DFT results

mBEEF run on Hf2W2N3 [Imm2], -3% biaxial strain in the (010) plane, other dimensions held finished: DOS within ~0.2 eV of EF = 0.436 states/eV per atom
DFT-LDA run on FePdPt2 [P4/mmm], +1.5% uniaxial strain parallel to [110] finished: DOS within ~0.2 eV of EF = 1.208 states/eV per atom, mean Fermi speed = 2.579 10⁵ m/s, maximum atom-resolved spin moment = 3.080 μ_B
r2SCAN meta-GGA run on Pt3Ni3Mg2 [Pmmm], constrained to the Pt3Ni3Zn2 lattice finished: DOS within ~0.2 eV of EF = 0.592 states/eV per atom, electron spin polarization in an energy window around EF = -49.23 %, GH = 88.59 GPa, VRH Young's modulus = 232.9 GPa, maximum atom-resolved spin moment = 0.763 μ_B, Poisson's ratio from the Hill-averaged bulk and shear moduli = 0.314
rSCAN run on WVS4 [Cmm2] finished: DOS within ~0.2 eV of EF = 0.429 states/eV per atom
AM05 run on CaLi2As2 [P-3m1] finished: DOS within ~0.2 eV of EF = 0.602 states/eV per atom
r2SCAN+SOC run on Au8Ag3Al2 (010) surface [Cmmm], 22.4 Å thick finished: DOS within ~0.2 eV of EF = 0.286 states/eV per atom
r2SCAN meta-GGA run on TiMo3C2N2 [I4/mmm] finished: DOS within ~0.2 eV of EF = 0.585 states/eV per atom
HSE06 hybrid DFT run on Cs3In3P2 [R-3m], constrained to the Cs3Ag3P2 lattice finished: DOS within ~0.2 eV of EF = 0.707 states/eV per atom